{"formula": "LaCoTeO₆", "sg": "P312", "xc": "r2SCAN+U", "main component V_zz of the EFG tensor at La [×10²¹ V/m²]": -15.7, "EFG asymmetry (La)": 0.00, "absolute value of eQV_zz/h at the lanthanum nucleus [MHz]": 78.4, "highest zero-field quadrupole resonance frequency of the La nuclei [MHz]": 16.8, "main component V_zz of the EFG tensor at Co [×10²¹ V/m²]": 0.48, "EFG asymmetry (Co)": 0.00}
{"formula": "Ba₂GaAlTe₅", "sg": "Cmc2₁", "xc": "r2SCAN+rVV10", "main component V_zz of the EFG tensor at Ga [×10²¹ V/m²]": 2.91, "EFG asymmetry (Ga)": 0.64, "absolute value of eQV_zz/h at the gallium nucleus [MHz]": 12.1, "highest zero-field quadrupole resonance frequency of the Ga nuclei [MHz]": 6.42, "main component V_zz of the EFG tensor at Al [×10²¹ V/m²]": 0.72, "EFG asymmetry (Al)": 0.98}
{"formula": "Y₇Ga₂Te₂", "sg": "Imm2", "xc": "r2SCAN", "main component V_zz of the EFG tensor at Ga [×10²¹ V/m²]": -6.25, "EFG asymmetry (Ga)": 0.24, "absolute value of eQV_zz/h at the gallium nucleus [MHz]": 25.9, "highest zero-field quadrupole resonance frequency of the Ga nuclei [MHz]": 13.0}
{"formula": "SrYCuSe₃", "sg": "Pnma", "xc": "r2SCAN", "main component V_zz of the EFG tensor at Sr [×10²¹ V/m²]": -1.69, "EFG asymmetry (Sr)": 0.84, "absolute value of eQV_zz/h at the strontium nucleus [MHz]": 12.5, "highest zero-field quadrupole resonance frequency of the Sr nuclei [MHz]": 1.96, "main component V_zz of the EFG tensor at Y [×10²¹ V/m²]": -0.89, "EFG asymmetry (Y)": 0.85}
{"formula": "KTlGeTe₂S", "sg": "C2/m", "xc": "r2SCAN+rVV10", "main component V_zz of the EFG tensor at K [×10²¹ V/m²]": 1.23, "EFG asymmetry (K)": 0.34, "absolute value of eQV_zz/h at the potassium nucleus [MHz]": 1.80, "highest zero-field quadrupole resonance frequency of the K nuclei [MHz]": 0.914, "main component V_zz of the EFG tensor at Tl [×10²¹ V/m²]": 5.05, "EFG asymmetry (Tl)": 0.93}
{"formula": "Rb₃AsBr₆", "sg": "P2₁/c", "xc": "r2SCAN+rVV10", "main component V_zz of the EFG tensor at As [×10²¹ V/m²]": 1.06, "EFG asymmetry (As)": 0.14, "absolute value of eQV_zz/h at the arsenic nucleus [MHz]": 7.99, "highest zero-field quadrupole resonance frequency of the As nuclei [MHz]": 4.01}
{"formula": "RbAcSn₂Cl₈", "sg": "P1̄", "xc": "r2SCAN+rVV10", "main component V_zz of the EFG tensor at Rb [×10²¹ V/m²]": 4.05, "EFG asymmetry (Rb)": 0.90, "absolute value of eQV_zz/h at the rubidium nucleus [MHz]": 13.1, "highest zero-field quadrupole resonance frequency of the Rb nuclei [MHz]": 7.37, "main component V_zz of the EFG tensor at Ac [×10²¹ V/m²]": 28.1, "EFG asymmetry (Ac)": 0.92}
{"formula": "CdZn2O3", "sg": "Cc", "xc": "r2SCAN", "main component V_zz of the EFG tensor at Cd [×10²¹ V/m²]": 2.56, "EFG asymmetry (Cd)": 0.49}
{"formula": "Sr₄As₂O", "sg": "I4/mmm", "xc": "r2SCAN+rVV10", "main component V_zz of the EFG tensor at As [×10²¹ V/m²]": -5.15, "EFG asymmetry (As)": 0.00, "absolute value of eQV_zz/h at the arsenic nucleus [MHz]": 38.7, "highest zero-field quadrupole resonance frequency of the As nuclei [MHz]": 19.4, "main component V_zz of the EFG tensor at O [×10²¹ V/m²]": 4.65, "EFG asymmetry (O)": 0.00}
{"formula": "Ca₆V₂N₆H", "sg": "R3̄", "xc": "r2SCAN", "main component V_zz of the EFG tensor at H [×10²¹ V/m²]": -0.05, "EFG asymmetry (H)": 0.69, "absolute value of eQV_zz/h at the hydrogen nucleus [MHz]": 0.0035, "highest zero-field quadrupole resonance frequency of the H nuclei [MHz]": 0.0032}
{"formula": "VRh4Zn3", "sg": "Pmmm", "xc": "r2SCAN", "main component V_zz of the EFG tensor at V [×10²¹ V/m²]": 1.85, "EFG asymmetry (V)": 0.69, "absolute value of eQV_zz/h at the vanadium nucleus [MHz]": 2.33, "highest zero-field quadrupole resonance frequency of the V nuclei [MHz]": 0.474}
{"formula": "C₁₄H₂₄Cu₂O₂₂", "sg": "P1̄", "xc": "r2SCAN+rVV10", "main component V_zz of the EFG tensor at Cu [×10²¹ V/m²]": -12.9, "EFG asymmetry (Cu)": 0.13, "absolute value of eQV_zz/h at the copper nucleus [MHz]": 68.4, "highest zero-field quadrupole resonance frequency of the Cu nuclei [MHz]": 34.3}
{"formula": "Ba3Ga3TaSi2O14", "sg": "P321", "xc": "r2SCAN", "main component V_zz of the EFG tensor at Ba [×10²¹ V/m²]": -7.50, "EFG asymmetry (Ba)": 0.91, "absolute value of eQV_zz/h at the barium nucleus [MHz]": 42.8, "highest zero-field quadrupole resonance frequency of the Ba nuclei [MHz]": 24.1, "main component V_zz of the EFG tensor at Ga [×10²¹ V/m²]": -6.87, "EFG asymmetry (Ga)": 0.02}
{"formula": "Ba₂ScPd₃Sb₄", "sg": "P4̄m2", "xc": "r2SCAN+rVV10", "main component V_zz of the EFG tensor at Ba [×10²¹ V/m²]": 3.39, "EFG asymmetry (Ba)": 0.04, "absolute value of eQV_zz/h at the barium nucleus [MHz]": 19.3, "highest zero-field quadrupole resonance frequency of the Ba nuclei [MHz]": 9.68, "main component V_zz of the EFG tensor at Sc [×10²¹ V/m²]": 0.91, "EFG asymmetry (Sc)": 0.00}
{"formula": "C₁₀H₂₀N₆NiO₈S₂", "sg": "P1̄", "xc": "r2SCAN+rVV10", "main component V_zz of the EFG tensor at Ni [×10²¹ V/m²]": -17.2, "EFG asymmetry (Ni)": 0.46, "absolute value of eQV_zz/h at the nickel nucleus [MHz]": 67.6, "highest zero-field quadrupole resonance frequency of the Ni nuclei [MHz]": 34.9, "main component V_zz of the EFG tensor at S [×10²¹ V/m²]": 19.4, "EFG asymmetry (S)": 0.35}
{"formula": "Ba3SeS2", "sg": "C2/c", "xc": "r2SCAN+rVV10", "main component V_zz of the EFG tensor at Se [×10²¹ V/m²]": 0.63, "EFG asymmetry (Se)": 0.23}
{"formula": "Mg₂CoRuAs₂", "sg": "Ibam", "xc": "r2SCAN", "main component V_zz of the EFG tensor at As [×10²¹ V/m²]": -8.09, "EFG asymmetry (As)": 0.11, "absolute value of eQV_zz/h at the arsenic nucleus [MHz]": 60.8, "highest zero-field quadrupole resonance frequency of the As nuclei [MHz]": 30.5}
{"formula": "Sr₃Pd₂In₉", "sg": "Immm", "xc": "r2SCAN", "main component V_zz of the EFG tensor at Pd [×10²¹ V/m²]": -2.17, "EFG asymmetry (Pd)": 0.67, "absolute value of eQV_zz/h at the palladium nucleus [MHz]": 34.6, "highest zero-field quadrupole resonance frequency of the Pd nuclei [MHz]": 9.67}
{"formula": "La₂O₂Se", "sg": "I4/mmm", "xc": "r2SCAN", "main component V_zz of the EFG tensor at La [×10²¹ V/m²]": 9.36, "EFG asymmetry (La)": 0.00, "absolute value of eQV_zz/h at the lanthanum nucleus [MHz]": 46.6, "highest zero-field quadrupole resonance frequency of the La nuclei [MHz]": 9.99, "main component V_zz of the EFG tensor at O [×10²¹ V/m²]": 0.80, "EFG asymmetry (O)": 0.00}
{"formula": "orthorhombic NbO(PO₄)", "sg": "Pnma", "xc": "r2SCAN", "main component V_zz of the EFG tensor at Nb [×10²¹ V/m²]": 3.00, "EFG asymmetry (Nb)": 0.26, "absolute value of eQV_zz/h at the niobium nucleus [MHz]": 23.2, "highest zero-field quadrupole resonance frequency of the Nb nuclei [MHz]": 3.84, "main component V_zz of the EFG tensor at P [×10²¹ V/m²]": 0.76, "EFG asymmetry (P)": 0.99}
{"formula": "Zr₃Ni₂Ga₆", "sg": "Pmmn", "xc": "r2SCAN", "main component V_zz of the EFG tensor at Ni [×10²¹ V/m²]": 1.92, "EFG asymmetry (Ni)": 0.84, "absolute value of eQV_zz/h at the nickel nucleus [MHz]": 7.53, "highest zero-field quadrupole resonance frequency of the Ni nuclei [MHz]": 4.19}
{"formula": "CuAlBr₄", "sg": "P4̄2c", "xc": "r2SCAN+rVV10", "main component V_zz of the EFG tensor at Cu [×10²¹ V/m²]": -0.43, "EFG asymmetry (Cu)": 0.00, "absolute value of eQV_zz/h at the copper nucleus [MHz]": 2.29, "highest zero-field quadrupole resonance frequency of the Cu nuclei [MHz]": 1.14, "main component V_zz of the EFG tensor at Al [×10²¹ V/m²]": 0.174, "EFG asymmetry (Al)": 0.98}
{"formula": "ScHf₂Zr₅", "sg": "I4/mmm", "xc": "r2SCAN", "main component V_zz of the EFG tensor at Sc [×10²¹ V/m²]": 0.64, "EFG asymmetry (Sc)": 0.00, "absolute value of eQV_zz/h at the scandium nucleus [MHz]": 3.42, "highest zero-field quadrupole resonance frequency of the Sc nuclei [MHz]": 0.734, "main component V_zz of the EFG tensor at Hf [×10²¹ V/m²]": -4.55, "EFG asymmetry (Hf)": 0.79}
{"formula": "C24H32N8O6S2", "sg": "P-1", "xc": "r2SCAN+rVV10", "main component V_zz of the EFG tensor at S [×10²¹ V/m²]": 2.37, "EFG asymmetry (S)": 0.81, "absolute value of eQV_zz/h at the sulfur nucleus [MHz]": 3.97, "highest zero-field quadrupole resonance frequency of the S nuclei [MHz]": 2.20}